Computed values

With r²SCAN, we obtain for VRuIr6 (space group P4/mmm) a distance to the convex hull of 46 meV/atom, an E_coh per atom of 6.97 eV/atom, a density of states at the Fermi level of 0.81 per eV per atom, a band value of the electronic specific heat coefficient of 15.20 mJ/(mol K²), a ρ of 19.45 g/cc and a formation enthalpy with spin-orbit coupling of -0.255 eV/atom.
Calculations on Cu2PdTe2Se (space group C2/m) with r²SCAN yield a distance to the convex hull of 83 meV/atom, an E_coh per atom of 3.32 eV/atom, a density of states at the Fermi level of 0.28 per eV per atom, a band value of the electronic specific heat coefficient of 4.02 mJ/(mol K²), a ρ of 6.82 g/cc and a formation enthalpy with spin-orbit coupling of -0.160 eV/atom.
With r2SCAN+rVV10, we obtain for In5SnBi2 (space group Pbam) a distance to the convex hull of 77 meV/atom, an E_coh per atom of 2.67 eV/atom, a density of states at the Fermi level of 0.44 per eV per atom, a band value of the electronic specific heat coefficient of 8.24 mJ/(mol K²), a ρ of 8.33 g/cc and a formation enthalpy with spin-orbit coupling of 0.057 eV/atom.
With r²SCAN, we obtain for HfZr5In3 (space group P63/mcm) a distance to the convex hull of 21 meV/atom, an E_coh per atom of 4.98 eV/atom, a density of states at the Fermi level of 1.05 per eV per atom, a band value of the electronic specific heat coefficient of 22.14 mJ/(mol K²), a ρ of 8.12 g/cc and a formation enthalpy with spin-orbit coupling of -0.315 eV/atom.
With r2SCAN+rVV10, we obtain for AgTe2S (space group Cm) a distance to the convex hull of 85 meV/atom, an E_coh per atom of 2.78 eV/atom, a density of states at the Fermi level of 0.32 per eV per atom, a band value of the electronic specific heat coefficient of 3.04 mJ/(mol K²), a ρ of 6.34 g/cc and a formation enthalpy with spin-orbit coupling of 0.035 eV/atom.
Calculations on Ba2Zn6GaAl (space group C2/m) with r²SCAN yield a distance to the convex hull of 91 meV/atom, an E_coh per atom of 2.16 eV/atom, a density of states at the Fermi level of 0.46 per eV per atom, a band value of the electronic specific heat coefficient of 10.7 mJ/(mol K²) and a ρ of 5.57 g/cc.
With r²SCAN, we obtain for NiPtCuSn (space group Pmmm) a distance to the convex hull of 82 meV/atom, an E_coh per atom of 4.59 eV/atom, a density of states at the Fermi level of 0.37 per eV per atom, a band value of the electronic specific heat coefficient of 3.48 mJ/(mol K²), a ρ of 12.67 g/cc and a formation enthalpy with spin-orbit coupling of -0.208 eV/atom.
With r²SCAN, we obtain for Sc6Ag2Al (space group Immm) a distance to the convex hull of 73 meV/atom, an E_coh per atom of 3.90 eV/atom, a density of states at the Fermi level of 0.81 per eV per atom, a band value of the electronic specific heat coefficient of 17.10 mJ/(mol K²) and a ρ of 4.28 g/cc.
With r²SCAN, we obtain for Y6TeS12 (space group R-3) a distance to the convex hull of 85 meV/atom, an E_coh per atom of 5.10 eV/atom, a density of states at the Fermi level of 0.15 per eV per atom, a band value of the electronic specific heat coefficient of 6.6 mJ/(mol K²), a ρ of 3.82 g/cc and a formation enthalpy with spin-orbit coupling of -1.814 eV/atom.
With r²SCAN, we obtain for La2Ni2Cu (space group P4/mbm) a distance to the convex hull of 74 meV/atom, an E_coh per atom of 4.39 eV/atom, a density of states at the Fermi level of 0.78 per eV per atom, a band value of the electronic specific heat coefficient of 9.25 mJ/(mol K²) and a ρ of 7.41 g/cc.
Calculations on Ca3Pt3Zn (space group Cmcm) with r²SCAN yield a distance to the convex hull of 7 meV/atom, an E_coh per atom of 4.49 eV/atom, a density of states at the Fermi level of 0.34 per eV per atom, a band value of the electronic specific heat coefficient of 5.60 mJ/(mol K²), a ρ of 8.44 g/cc and a formation enthalpy with spin-orbit coupling of -0.916 eV/atom.
With r²SCAN, we obtain for La3Zn22 (space group I4_1/amd) a distance to the convex hull of 0.0 meV/atom, an E_coh per atom of 2.08 eV/atom, a density of states at the Fermi level of 0.29 per eV per atom, a band value of the electronic specific heat coefficient of 17.2 mJ/(mol K²) and a ρ of 7.39 g/cc.
With r²SCAN, we obtain for SmRh2Si2 (space group I4/mmm) a distance to the convex hull of 0.0 meV/atom, a density of states at the Fermi level of 0.45 per eV per atom, a band value of the electronic specific heat coefficient of 5.35 mJ/(mol K²) and a ρ of 8.24 g/cc.
With r²SCAN, we obtain for ZrIrSi (space group Pnma) a distance to the convex hull of 0.0 meV/atom, an E_coh per atom of 7.03 eV/atom, a density of states at the Fermi level of 0.56 per eV per atom, a band value of the electronic specific heat coefficient of 3.99 mJ/(mol K²), a ρ of 10.75 g/cc and a formation enthalpy with spin-orbit coupling of -1.195 eV/atom.
With r²SCAN, we obtain for Mg5Pt6Ga (space group Immm) a distance to the convex hull of 0.0 meV/atom, an E_coh per atom of 4.68 eV/atom, a density of states at the Fermi level of 0.19 per eV per atom, a band value of the electronic specific heat coefficient of 5.4 mJ/(mol K²), a ρ of 12.34 g/cc and a formation enthalpy with spin-orbit coupling of -0.854 eV/atom.
With r²SCAN, we obtain for BaNiSn2 (space group Cmcm) a distance to the convex hull of 31 meV/atom, an E_coh per atom of 3.82 eV/atom, a density of states at the Fermi level of 0.58 per eV per atom, a band value of the electronic specific heat coefficient of 5.52 mJ/(mol K²), a ρ of 6.86 g/cc and a formation enthalpy with spin-orbit coupling of -0.516 eV/atom.
Calculations on Ti2VGa2 (space group P4/mbm) with r²SCAN yield a distance to the convex hull of 31 meV/atom, an E_coh per atom of 4.37 eV/atom, a density of states at the Fermi level of 0.43 per eV per atom, a band value of the electronic specific heat coefficient of 5.05 mJ/(mol K²) and a ρ of 5.98 g/cc.
With r²SCAN, we obtain for Ca2Pd3CuSb4 (space group P-4m2) a distance to the convex hull of 43 meV/atom, an E_coh per atom of 3.72 eV/atom, a density of states at the Fermi level of 0.35 per eV per atom, a band value of the electronic specific heat coefficient of 8.1 mJ/(mol K²), a ρ of 7.05 g/cc and a formation enthalpy with spin-orbit coupling of -0.665 eV/atom.
With r²SCAN, we obtain for BaMg4Ga (space group Pmma) a distance to the convex hull of 37 meV/atom, an E_coh per atom of 2.12 eV/atom, a density of states at the Fermi level of 0.37 per eV per atom, a band value of the electronic specific heat coefficient of 5.22 mJ/(mol K²) and a ρ of 3.08 g/cc.
With r²SCAN, we obtain for Cs2CaCu3F12 (space group R-3m) a distance to the convex hull of 0.0 meV/atom, an E_coh per atom of 3.94 eV/atom, a density of states at the Fermi level of 0.22 per eV per atom, a band value of the electronic specific heat coefficient of 9.4 mJ/(mol K²) and a ρ of 4.26 g/cc.
Experiment gives MnAu2 (body-centred tetragonal, I4/mmm) a density of 15.33 g/cm³ (powder, Debye-Scherrer X-ray diffraction). Calculations on MnAu2 (space group Cmcm) with r²SCAN yield a distance to the convex hull of 31 meV/atom, an E_coh per atom of 3.63 eV/atom, a density of states at the Fermi level of 0.30 per eV per atom, a band value of the electronic specific heat coefficient of 2.10 mJ/(mol K²), a ρ of 14.76 g/cc and a formation enthalpy with spin-orbit coupling of -0.283 eV/atom.
Calculations on Sr5Ag5Zn2 (space group C2/m) with r²SCAN yield a distance to the convex hull of 47 meV/atom, an E_coh per atom of 2.42 eV/atom, a density of states at the Fermi level of 0.55 per eV per atom, a band value of the electronic specific heat coefficient of 15.5 mJ/(mol K²) and a ρ of 5.33 g/cc.
Calculations on YCm5N6 (space group C2/m) with r²SCAN yield a distance to the convex hull of 7 meV/atom, an E_coh per atom of 5.94 eV/atom, a density of states at the Fermi level of 0.08 per eV per atom, a band value of the electronic specific heat coefficient of 0.23 ×10⁻⁴ k_B/K per atom, a ρ of 12.37 g/cc and a total magnetic moment of 34.98 μB per formula unit.
With r²SCAN, we obtain for Hf4IrCu (space group Cmmm) a distance to the convex hull of 28 meV/atom, an E_coh per atom of 6.53 eV/atom, a density of states at the Fermi level of 0.44 per eV per atom, a band value of the electronic specific heat coefficient of 6.24 mJ/(mol K²), a ρ of 14.45 g/cc and a formation enthalpy with spin-orbit coupling of -0.458 eV/atom.